According to r²SCAN shifted to the HSE06 gap, SrBi2OsO8 [Cmmm] has a theoretical onset above band gap of 0.27 eV, an onset of direct absorption at 10 per μm of 0.77 eV and an efficiency of an ideal solar cell 0.5 μm thick by direct absorption of 11.7 %.

At the r²SCAN+rVV10 shifted to the HSE06 gap level, C4H11AuBIN2 [P-1] shows a theoretical onset above band gap of 0.05 eV, an onset of direct absorption at 10 per μm of 2.64 eV, a direct absorption at 589 nm of 0.00 per μm and an efficiency of an ideal solar cell 0.5 μm thick by direct absorption of 10.3 %.

At the r²SCAN+rVV10 shifted to the HSE06 gap level, CsZnScSe3 [Cmcm] shows a theoretical onset above band gap of 0.08 eV, an onset of direct absorption at 10 per μm of 3.21 eV, a direct absorption at 589 nm of 0.00 per μm and an efficiency of an ideal solar cell 0.5 μm thick by direct absorption of 8.8 %.

At the r²SCAN shifted to the HSE06 gap level, Rh2S3 [R-3] shows a theoretical onset above band gap of 0.26 eV, an onset of direct absorption at 10 per μm of 1.28 eV, a direct absorption at 589 nm of 46 per μm and an efficiency of an ideal solar cell 0.5 μm thick by direct absorption of 20.2 %.

According to r²SCAN+rVV10 shifted to the HSE06 gap, ordered Cs2AgSb0.5P0.5 [Amm2] has a theoretical onset above band gap of 0.23 eV, an onset of direct absorption at 10 per μm of 2.26 eV, a direct absorption at 589 nm of 2.9 per μm and an efficiency of an ideal solar cell 0.5 μm thick by direct absorption of 23.0 %.

At the r²SCAN+rVV10 shifted to the HSE06 gap level, BaLaAgSe3 [Pnma] shows a theoretical onset above band gap of 0.24 eV, an onset of direct absorption at 10 per μm of 3.07 eV, a direct absorption at 589 nm of 0.050 per μm and an efficiency of an ideal solar cell 0.5 μm thick by direct absorption of 14.7 %.

According to r²SCAN+rVV10 shifted to the HSE06 gap, Ag(HF2)2 [Fddd] has a theoretical onset above band gap of 0.04 eV, an onset of direct absorption at 10 per μm of 3.21 eV, a direct absorption at 589 nm of 0.00 per μm and an efficiency of an ideal solar cell 0.5 μm thick by direct absorption of 3.0 %.

According to r²SCAN shifted to the HSE06 gap, Li8CeSe6 [R-3] has a theoretical onset above band gap of 0.35 eV, an onset of direct absorption at 10 per μm of 2.53 eV, a direct absorption at 589 nm of 0.00 per μm and an efficiency of an ideal solar cell 0.5 μm thick by direct absorption of 12.9 %.